Calculated properties

Formula & Space group & Method & Result \\
\hline
Ge$_{3}$Si & Pmm2, no. 25 & r2SCAN & unit-cell volume (8 atoms) 176.3 Å³ \\
Mg$_{2}$HgS$_{3}$ & Fdd2, no. 43 & r2SCAN & unit cell volume 2274 Å³; number of formula units Z 16 \\
Zr$_{15}$N$_{16}$ & Im-3m, no. 229 & r2SCAN & volume of the unit cell (Z = 2) 764.5 Å³ \\
Lu$_{2}$CrAl$_{3}$ & P6$_{3}$/mmc, no. 194 & PBE & unit-cell volume (Z = 2) 229.7 Å³ \\
MgFe$_{2}$P$_{2}$ & I4/mmm, no. 139 & r2SCAN & unit cell volume 129.0 Å³; number of formula units Z 2; volume per atom 12.90 Å³ \\
Sc$_{3}$Se$_{2}$ & Pnma, no. 62 & r2SCAN & unit cell volume (Z = 4) 399.6 Å³; volume per atom 19.98 Å³ \\
K$_{2}$Al$_{2}$Sb$_{2}$O$_{7}$ & P-3m1, no. 164 & HSE06 & volume of the unit cell 226.6 Å³; number of atoms in the cell 13; volume per atom 17.43 Å³ \\
lithium niobite (LiNbO$_{2}$) & - & vdW-DF-cx & volume of the conventional unit cell (8 atoms) 76.71 Å³ \\